Calculated properties

With r2SCAN, we obtain for PtRh2O4 [P2/m] a cell volume V (Z = 2) of 157.8 Å³ and a volume per atom of 11.27 Å³.
With PET-OMAD-S (machine-learned potential), we obtain for Sc4As3S [Cmmm] a cell volume V of 306.9 Å³ and a number of atoms in the cell of 16.
Calculations on ScInSe2 [R3m] with SG4 yield a cell volume V (hexagonal axes, 12 atoms) of 288.0 Å³.
Calculations on La7In [Fm-3m] with SevenNet-0 (machine-learned potential) yield a cell volume V of 1122 Å³ and a number of formula units Z of 4.
With r2SCAN, we obtain for ZrTiZnGa [F222] a cell volume V of 270.4 Å³, a number of formula units Z of 4 and a volume per atom of 16.90 Å³.
Calculations on MgZnO2 [Pmn21] with PBEsol yield a cell volume V of 94.86 Å³ and a number of atoms in the cell of 8.
With r2SCAN, we obtain for CsScO2 [Fd-3m] a cell volume V (Z = 8) of 732.5 Å³ and a volume per atom of 22.89 Å³.
With PBE, we obtain for ZrHf2O6 [C222] a cell volume V (Z = 2) of 447.4 Å³ and a volume per atom of 24.85 Å³.
With PET-OMat-S (machine-learned potential), we obtain for gray As [R-3m] a cell volume V (hexagonal axes, 6 atoms) of 135.4 Å³.
Calculations on Ga5Al3TeSe7 [P3m1] with HSE06+D3 yield a cell volume V (16 atoms) of 413.9 Å³ and a volume per atom of 25.87 Å³.
Calculations on Ta2Nb2As5P3 [P1] with PBEsol yield a cell volume V of 203.0 Å³ and a number of formula units Z of 1.
Calculations on TiW3 [Ama2] with PET-MAD-S 1.6 (machine-learned potential) yield a cell volume V of 259.1 Å³, a number of formula units Z of 4 and a volume per atom of 16.19 Å³.
With r2SCAN, we obtain for MgMo6Se8 [R-3] a cell volume V (hexagonal axes) of 927.4 Å³ and a number of atoms in the cell of 45.
With r2SCAN, we obtain for V4NiRu5 [P4/mmm] a cell volume V of 131.4 Å³ and a number of atoms in the cell of 10.
With r2SCAN+rVV10, we obtain for InGa3Se4 [P63mc] a cell volume V of 411.2 Å³, a number of formula units Z of 2 and a volume per atom of 25.70 Å³.
Calculations on LiPd2B [R3m] with r2SCAN yield a cell volume V (hexagonal axes) of 157.2 Å³, a number of formula units Z of 3 and a volume per atom of 13.10 Å³.
Calculations on In4GaBAs6 [C222] with PET-OMat-S (machine-learned potential) yield a cell volume V (24 atoms) of 612.8 Å³.
With HSE06, we obtain for Cd2Si2As3P [C2] a cell volume V of 372.0 Å³ and a number of formula units Z of 2.
Calculations on Sr2LaSbS2 [P-3m1] with r2SCAN+rVV10 yield a cell volume V (Z = 1) of 178.8 Å³.
With PBE, we obtain for DyNi8Ge5 [Pmmn] a cell volume V of 390.6 Å³, a number of atoms in the cell of 28 and a volume per atom of 13.95 Å³.
With r2SCAN, we obtain for Fe4Ni15Pt [P4/mmm] a cell volume V of 221.2 Å³ and a number of formula units Z of 1.
With r2SCAN+rVV10, we obtain for Sn2(PO4)F [P-1] a cell volume V of 254.6 Å³ and a number of atoms in the cell of 16.
Calculations on IrAsP [P21/c] with r2SCAN yield a cell volume V of 196.7 Å³, a number of atoms in the cell of 12 and a volume per atom of 16.39 Å³.
Calculations on HfAu2 [I4/mmm] with PBEsol yield a cell volume V of 107.7 Å³ and a number of formula units Z of 2.
With r2SCAN+D3(BJ), we obtain for V3S3SeTe2 [Cm] a cell volume V (Z = 2) of 374.9 Å³ and a volume per atom of 20.83 Å³.
With PBE, we obtain for Cs2NaCrBr6 [Fm-3m] a cell volume V (Z = 4) of 1349 Å³ and a volume per atom of 33.73 Å³.
Calculations on MgGeN2 [I-42d] with r2SCAN yield a cell volume V of 187.5 Å³ and a number of formula units Z of 4.
With r2SCAN+U, we obtain for Mg7Co2O9 [Fm-3m] a cell volume V (Z = 12) of 2026 Å³.
Calculations on Ni3Bi2Te2 [C2/m] with r2SCAN yield a cell volume V (14 atoms) of 292.6 Å³.
Calculations on ZnSi(BO3)2 [R-3] with HSE06 yield a cell volume V (hexagonal axes) of 247.5 Å³ and a number of formula units Z of 3.
With BEEF-vdW, we obtain for Ir2Rh3Pt2 [C2/m] a cell volume V of 207.3 Å³ and a number of formula units Z of 2.
Calculations on Ti4C2GeSn [P-6m2] with r2SCAN+rVV10 yield a cell volume V (8 atoms) of 111.8 Å³.